Computed values

We ran r2SCAN on trigonal Li9Mg2CoO3 (space group P-3m1) and found that its magnetic moment is 0.49 μB per formula unit. We ran HSE06+D3 on Pb2MnO4 (space group P-421c) (remark: in its own antiferromagnetic order) and found that its magnetic moment is 0.00 μB per formula unit. We ran r²SCAN+rVV10 on NaFe2O3 (space group P-3m1) and found that its magnetic moment is 0.00 μB per formula unit. When cubic RhCu (space group Pm-3m) is calculated with TPSS (remark: another spin order may be lower), the magnetic moment is 1.02 μB per formula unit. We ran PBEsol on trigonal Li3Sc3Nb2C4 (space group P-3m1) and found that its magnetic moment is 0.00 μB per formula unit. We ran r²SCAN+rVV10 on YSnVS5 (space group C2/m) (remark: the magnetic order is undecided) and found that its magnetic moment is 1.97 μB per formula unit. When Ba2NI (space group P-3m1) is calculated with r²SCAN+rVV10, the magnetic moment is 0.00 μB per formula unit. When pyrite-type PtN2 is calculated with r2SCAN, the magnetic moment is 0.00 μB per formula unit. We ran r2SCAN on NaTl3Lu2Mn2Sc2S10 (space group P3m1) and found that its magnetic moment is 0.00 μB per formula unit. We ran r2SCAN on rhombohedral Pt3H2 (space group R-3c) and found that its magnetic moment is 0.00 μB per formula unit. When Ti8VSb2 (space group Immm) is calculated with r2SCAN, the magnetic moment is 0.00 μB per formula unit. We ran PBEsol on hexagonal Mg2Dy (space group P6_3/mmc) (remark: other calculations of this phase find no net moment) and found that its magnetic moment is 4.75 μB per formula unit. We ran r2SCAN on Zr4Tl4C3 (space group R-3m) and found that its magnetic moment is 0.00 μB per formula unit. When Gd2IrIn8 (space group P4/mmm) is calculated with r2SCAN, the magnetic moment is 0.00 μB per formula unit. When orthorhombic BiInO3 (space group Pna2_1) is calculated with HSE06, the magnetic moment is 0.00 μB per formula unit. We ran r2SCAN on tetragonal Fe4CoAl (space group P4/mmm) and found that its magnetic moment is 12.05 μB per formula unit.